First-principles data

* AlTaWO7 [Cc, No. 9]: r²SCAN+rVV10 magnetic moment 0.00 μB/formula unit
* Ni8IrS8 [Fm-3m, No. 225]: r2SCAN meta-GGA net magnetic moment 3.64 μB/formula unit
* La4Pt3 [I-43d, No. 220]: DFT (PBEsol) magnetic moment 0.00 μB per formula unit
* Sr2RuRhO6 [R-3, No. 148]: HSEsol net magnetic moment 3.00 μB/formula unit
* Cs2ReIBr5 [I4mm, No. 107]: r²SCAN+rVV10 magnetic moment 0.00 μB per formula unit
* Ga7RhO12 [P-1, No. 2]: HSE06 hybrid DFT total magnetic moment 0.00 μB per formula unit
* LiBeF3 (lithium trifluoroberyllate) [Ama2, No. 40]: r²SCAN+rVV10 total magnetic moment per formula unit 0.00 μB
* RhCo7 [Fm-3m, No. 225]: SOGGA total spin moment 12.43 μB per formula unit
* CaScGe2 [Pmmn, No. 59]: DFT (PBEsol) net moment per formula unit 0.00 μB
* CuVI3 [P6_3/m, No. 176]: r2SCAN meta-GGA net magnetic moment per f.u. 0.00 μ_B
* CuAl3Te5 [P1, No. 1]: r2SCAN meta-GGA magnetic moment 0.00 μB per formula unit
* Cu2FeVO4 [P2/m, No. 10]: r²SCAN+U net magnetic moment 3.00 μB/formula unit
* RhTe [P63/mmc]: r²SCAN+rVV10 total spin moment 0.00 μB/formula unit
* BaMgO2 [P3_121, No. 152]: B3LYP net magnetic moment 0.00 μB/formula unit
* Ti4FeCu3 [P4/mmm, No. 123]: optB88-vdW (remark: another spin order may be lower) net moment 1.91 μB/formula unit
* Ba2Al6S11 [P1, No. 1]: r2SCAN meta-GGA total magnetic moment 0.00 μB per formula unit
* InPb2ReO6 [Fm-3m]: DFT (PBE) (remark: another spin order may be lower) total magnetic moment per formula unit 2.0 μB
* Li2Zr2NbN4 [R-3m, No. 166]: r2SCAN meta-GGA magnetic moment 0.00 μB/formula unit
* Cs2LiTaS4 [Fddd]: HSE06 hybrid DFT total spin moment 0.00 μB/formula unit
* Ba2Pt3RhO12 [R-3m, No. 166]: r2SCAN meta-GGA net moment per formula unit 5.00 μB
* CePd2Ga3 [P6/mmm, No. 191]: r2SCAN meta-GGA (remark: the magnetic order is undecided) magnetic moment 0.00 μB/formula unit
* CrCoTe2 [P-3m1, No. 164]: AM05 (remark: another spin order may be lower) magnetic moment 4.55 μB per formula unit
* ReFePt2 [Pmmm, No. 47]: DFT (PBEsol) (remark: not the ground state) total spin moment 0.00 μB per formula unit
* Mn2NCl [P3m1, No. 156]: DFT-LDA (remark: another spin order may be lower) net magnetic moment per f.u. 3.50 μ_B
* Li4Cr3VO8 [P2/m]: r²SCAN+U total magnetic moment 0.00 μB per formula unit
* Mn2Rh2BiSb [P-4m2]: r2SCAN meta-GGA (remark: another spin order may be lower) total spin moment 7.53 μB per formula unit
* CrPt5P [P4/mmm, No. 123]: OFR2 net magnetic moment per f.u. 3.29 μ_B
* BaCrHO2 [Ama2, No. 40]: r2SCAN meta-GGA total spin moment per formula unit 0.00 μB
* LiRuIn2 [Fm-3m, No. 225]: r2SCAN meta-GGA magnetic moment 0.00 μB per formula unit
* Sr3Ag2In3 [Cmcm]: r2SCAN meta-GGA net moment per formula unit 0.00 μB
* IrNi7 [Fm-3m]: DFT-LDA total magnetic moment 3.22 μB per formula unit
* Ni5Cu [P-6m2, No. 187]: GAM (remark: other calculations of this phase find no net moment) magnetic moment 3.12 μB per formula unit